{"formula": "La8Ir3AuTe4", "sg": "R-3m", "xc": "r2SCAN+rVV10", "lightness (L*)": 65, "a* (CIELAB colour)": -2, "CIELAB b*": -10, "C*_ab": 10}